Computed values

formula, symmetry, functional, result
tetragonal AlCu₂Nb, P4/mmm, r²SCAN, unit cell volume (4 atoms) 55.19 Å³; volume per atom 13.80 Å³
cubic Ca₂F₆KRb, Fm-3m, PBE, unit cell volume 728.0 Å³; number of formula units Z 4; volume per atom 18.20 Å³
triclinic As₄B₃Ba₂Mg₂N₃Zn₂, P-1, r²SCAN, unit cell volume (Z = 2) 628.8 Å³; volume per atom 19.65 Å³
cubic BaPdSb, P2₁3, r²SCAN, unit cell volume (Z = 4) 363.6 Å³; volume per atom 30.30 Å³
Na2CuO2, I4/mmm, SevenNet-l3i5 (machine-learned potential), unit cell volume 144.6 Å³; number of formula units Z 2
triclinic Cd₂Cl₈CsV, P-1, r²SCAN+U+rVV10, volume of the conventional unit cell 327.0 Å³; number of atoms in the cell 12; volume per atom 27.25 Å³
tetragonal CGe₄Si₄Sn, I-4m2, SevenNet-l3i5 (machine-learned potential), unit cell volume (20 atoms) 411.3 Å³
trigonal Au₂CaGa₂Sr, P-3m1, HSE06, unit cell volume 141.6 Å³; number of formula units Z 1